At the spin-polarised G0W0@r2SCAN (with r2SCAN+U's spin-orbit coupling added) level, ZnMnFe4O8 [F-43m] (start: r²SCAN) shows a QP gap E_g (G0W0/r2SCAN, with spin-orbit interaction) of 1.69 eV, a CBM exchange splitting Δ_ex (G₀W₀/r²SCAN + SOC) of 1.79 eV and a r2SCAN+G0W0+SOC separation between the conduction band edge and the lowest unoccupied d state of 0.00 eV. At the spin-polarised G0W0@r2SCAN (with PBEsol+U's spin-orbit coupling added) level, inverse trirutile WCr2O6 (start: r²SCAN) shows a QP gap E_g (G0W0/r2SCAN, with spin-orbit interaction) of 1.99 eV, a CBM exchange splitting Δ_ex (G₀W₀/r²SCAN + SOC) of 0.00 eV and a r2SCAN+G0W0+SOC separation between the conduction band edge and the lowest unoccupied d state of 0.00 eV.